AlB2P2As (I-4m2)
functional: DFT-PBEsol
theoretical lowest direct bandgap: 0.556 eV